Within DFT (r2SCAN), the N<sub>i</sub> defect in OP<sub>2</sub>Zr<sub>6</sub> in C2/m is found to have an E<sub>bind</sub> (single N interstitial) of 4.28 eV, a lattice volume expansion due to a single nitrogen interstitial of 0.7 Å3 and a ΔM<sub>tot</sub> of the cell on adding one N atom of 0.00 μB.